First-principles data

- Ca3Ga2As4 in Pnnm: HSE06 + spin-orbit coupling intrinsic Seebeck coefficient at 600 K -218 μV/K, intrinsic Seebeck coefficient at 900 K -179 μV/K
- As3Ca5F in No. 140: HSE06 + spin-orbit coupling S_a (undoped, 900 K) 118 μV/K, S_c (undoped, 900 K) -713 μV/K
- AgAsIn2Te2 in No. 119: r2SCAN + spin-orbit coupling (remark: The undoped crystal's own electrons and holes change the coefficient by 10 μV/K or more up to 10¹⁹ per cm³ at 300 K, up to 10¹⁹ at 600 K and up to 10²⁰ at 900 K, and the second set's often at heavier doping and lower temperature too. Those values, of which some even have their sign reversed, hang on the gap, and on giving electrons and holes the same relaxation time. r2SCAN usually makes a gap too narrow. HSE06 gives these bands a gap of 0.34 eV) S_a (undoped, 300 K) -87 μV/K, S_a (undoped, 600 K) -69 μV/K, S_a (undoped, 900 K) -56 μV/K, S_c (undoped, 600 K) -92 μV/K, S_c (undoped, 900 K) -99 μV/K
- ordered Ba1.5Sr1.5SbN in No. 194: r2SCAN + spin-orbit coupling (remark: The undoped crystal's own electrons and holes change the coefficient by 10 μV/K or more up to 10¹⁸ per cm³ at 900 K, and the second set's often at heavier doping and lower temperature too. Those values hang on the gap, and on giving electrons and holes the same relaxation time. r2SCAN usually makes a gap too narrow. HSE06 gives these bands a gap of 1.25 eV) intrinsic Seebeck coefficient at 600 K 87 μV/K
- rock-salt barium telluride in No. 225: HSE06 + spin-orbit coupling intrinsic Seebeck coefficient at 900 K -308 μV/K
- BaFSbSe2 in No. 2: HSE06 + spin-orbit coupling thermopower S (undoped, best-conducting direction, 900 K) -933 μV/K, Seebeck coefficient S of the undoped material at 900 K along the axis of second-highest conductivity -586 μV/K
- HgZn3O4 in Pmn21: r2SCAN + spin-orbit coupling (remark: The undoped crystal's own electrons and holes change the coefficient by 10 μV/K or more up to 10¹⁹ per cm³ at 300 K, up to 10²⁰ at 600 K and up to 10²⁰ at 900 K, and the second set's often at heavier doping and lower temperature too. Those values, of which some even have their sign reversed, hang on the gap, and on giving electrons and holes the same relaxation time. r2SCAN usually makes a gap too narrow. HSE06 gives these bands a gap of 1.22 eV) intrinsic Seebeck coefficient at 300 K -146 μV/K, intrinsic Seebeck coefficient at 600 K -107 μV/K, intrinsic Seebeck coefficient at 900 K -95 μV/K
- defect chalcopyrite mercury gallium telluride in No. 82: HSE06 + spin-orbit coupling intrinsic Seebeck coefficient at 600 K -512 μV/K, intrinsic Seebeck coefficient at 900 K -379 μV/K